Calculated properties

Crystal & Symmetry & Theory & Distance to the next valence band of its spin [eV] \\
\hline
Cu1 O8 P2 Sr2 & C2/m & r2SCAN meta-GGA & 0.44 \\